DFT results

Within r²SCAN, tetragonal CoPd2Pt (space group P4/mmm) is found to have a DOS at EF with SOC of 0.96 per eV per atom. tetragonal Ni2PtAl3 (space group P4/mmm) was studied in r²SCAN, where its average atomic basin volume of nickel from Bader analysis equals 17.8 Å³, its average atomic basin volume of platinum from Bader analysis equals 23.1 Å³ and its average atomic basin volume of aluminum from Bader analysis equals 5.7 Å³. Within PBEsol+DMFT at 600 K, Tl2V2O7 (space group Fd-3m) (double counting: following, bands: pbesol, kelvin: 600) is found to have a magnetic-ion share of the DMFT DOS at the gap edge where that share is smaller (0 if gapless or if a wide band sets the gap) of 0.00 % and a quasiparticle residue from DMFT of 0.72. Within r²SCAN, monoclinic Zr4CN3 (space group C2/m) is found to have a V/N of 12.3 A^3/atom.